## Nb5Mo (space group Cmmm), -2.4% uniaxial strain along [010]
DFT (r2SCAN) results
DOS within ~0.2 eV of E_F: 1.200 states/eV per atom
strain energy per atom: 0.278 meV atom⁻¹
stress along the uniaxial loading direction (positive for tension): -0.680 GPa